Computed values

palladium diselenide (PdSe2) (space group P21/c), Br_Se; HSE06 (remark: further charges may be stable); trap level Et − Ev (1-/0) 0.75 eV; trap depth Ec − Et (1-/0) 0.29 eV
Ruddlesden–Popper O7Sr3Ti2, Nb_Ti; r2SCAN with HSE06 band edges (remark: further charges may be stable); trap level Et − Ev (0/1+) 3.44 eV; trap depth Ec − Et (0/1+) 0.00 eV
CdGaSSb (space group R3m), F_S; HSE06; trap level Et − Ev (1-/1+) 0.75 eV; trap depth Ec − Et (1-/1+) 0.16 eV
Mg2InPN4 (space group Pmn21), Li on Mg's site; DD-RSH-CAM (remark: further charges may be stable); trap level Et − Ev (0/1+) 0.06 eV; trap depth Ec − Et (0/1+) 3.85 eV; trap level Et − Ev (1-/0) 1.38 eV; trap depth Ec − Et (1-/0) 2.53 eV
trilithium heptaphosphide (Li3P7) (space group P212121), O_P, site 4a: 0.03 0.93 0.23; r2SCAN with HSE06 band edges; trap level Et − Ev (0/1+) 0.97 eV; trap depth Ec − Et (0/1+) 1.57 eV; trap level Et − Ev (1-/0) 1.00 eV; trap depth Ec − Et (1-/0) 1.54 eV
Ag2ErSe4Tb (space group Cmm2), Zr_Tb; r2SCAN with HSE06 band edges (remark: further charges may be stable; 4f levels left out); trap level Et − Ev (0/1+) 1.20 eV; trap depth Ec − Et (0/1+) 0.62 eV
zinc aluminum sulfide (ZnAl2S4) (space group Fd-3m), H_i; r2SCAN with HSE06 band edges; trap level Et − Ev (1-/1+) 2.31 eV; trap depth Ec − Et (1-/1+) 1.12 eV
BaO4Sr3 (space group Cmmm), Cl_O, Wyckoff 4i, at 0 0.26 0 in direct coordinates; HSE06; trap level Et − Ev (0/1+) 4.16 eV; trap depth Ec − Et (0/1+) 0.01 eV